Calculated properties

[r2SCAN+rVV10] cubic AuSiV6 (No. 200): unit cell volume (Z = 1) = 107.5 Å³
[DFT-PBE] RuSi2BP5 (P1): volume of the unit cell = 138.9 Å³, number of formula units Z = 1, volume per atom = 15.43 Å³
[DFT (LDA)] In3Bi2 (C2/m): volume of the unit cell = 309.0 Å³, number of atoms in the cell = 10
[DFT (r2SCAN)] monoclinic MnRu2Sc2Sn (No. 12): volume of the conventional unit cell (12 atoms) = 200.7 Å³
[DFT (r2SCAN)] orthorhombic Cu4In (No. 74): unit cell volume = 268.8 Å³, number of formula units Z = 4, volume per atom = 13.44 Å³
[DFT (r2SCAN)] monoclinic CuO6Si2Zn (No. 15): volume of the conventional unit cell = 443.6 Å³, number of formula units Z = 4
[hybrid DFT (HSE06)] rhombohedral BaBi2O7Sc2 (No. 155): unit-cell volume (hexagonal axes) = 738.8 Å³, number of formula units Z = 3
[r2SCAN+rVV10] monoclinic In3PuTe6Y2 (No. 12): conventional cell volume (24 atoms) = 807.1 Å³, volume per atom = 33.63 Å³
[PET-MAD-S 1.6 (machine-learned potential)] monoclinic CaHfRb2Se4 (No. 12): volume of the unit cell (16 atoms) = 466.4 Å³
[HSEsol] hexagonal Rh3W (No. 194): unit cell volume = 108.4 Å³, number of formula units Z = 2, volume per atom = 13.55 Å³
[PET-OMat-S+D3(BJ) (machine-learned potential)] vacancy-ordered double perovskite rubidium hafnium chloride (No. 225): volume of the unit cell = 1040 Å³, number of formula units Z = 4, volume per atom = 28.90 Å³
[DFT (r2SCAN)] trigonal silicon carbide (SiC) (No. 156): unit cell volume = 103.3 Å³, number of formula units Z = 5
[r2SCAN+rVV10] KYI3 (P6322): volume of the unit cell (10 atoms) = 437.6 Å³
[SevenNet-l3i5 (machine-learned potential)] hexagonal cadmium sulfide (CdS) (No. 194): volume of the conventional unit cell = 84.27 Å³, number of atoms in the cell = 4
[HISS] hexagonal BaCo2Si (No. 194) (remark: doubtful): unit cell volume (8 atoms) = 180.7 Å³
[DFT-PBEsol] In4Sb3As (P3m1): conventional cell volume (8 atoms) = 264.0 Å³, volume per atom = 33.00 Å³